Crystal  Symmetry  Case  Theory  Result
Ta2Zn2O7  #15  -  r²SCAN shifted to the HSE06 gap  refractive index along a* (λ = 589 nm) 1.92; refractive index n in the crystallographic c direction at λ = 589 nm 1.94; index of refraction along b at a wavelength of 589 nm 1.99
K4La3US8  R-3m  -  r²SCAN+rVV10  energy above hull (E_hull) 4 meV/atom; cohesive energy per atom 5.03 eV/atom; ρ 3.92 g/cm³; ΔEf with SOC -2.088 eV/atom
Ca2LaUO6  Pc  -  r²SCAN+U  lanthanum electric field gradient (Vzz) -16.6 ×10²¹ V/m²; (Vxx − Vyy)/Vzz at the La site 0.73; magnitude of e²qQ/h at the La site 82.7 MHz; highest La NQR frequency 16.7 MHz
Zn2CaSrO4  #14  -  r2SCAN  shear modulus G 55 GPa; modulus of elasticity 135 GPa
Ni6As5Te3  #164  -  r2SCAN  calculated Eg 0.0 eV
Sn2InAgSr  #119  -  r2SCAN  intraband plasma frequency 2.97 eV; RMS Fermi velocity 5.96 ×10⁵ m/s; ρ0 × λ 36.6 ×10⁻¹⁶ Ω m²; minimum plasma frequency 2.74 eV; largest principal plasma frequency 3.08 eV; resistivity–mean free path product along the best axis 35.5 ×10⁻¹⁶ Ω m²
Ga2AlK3Sb3H3  #8  -  HSE06  calculated Eg 1.9 eV
Fe5Mn(102) slab  #38  top layer MnFe, then Fe  r2SCAN  workfunction 4.0 eV